Calculated properties

KLaO2 in P63/mmc; RS-DDH; calculated smallest direct gap 6.320 eV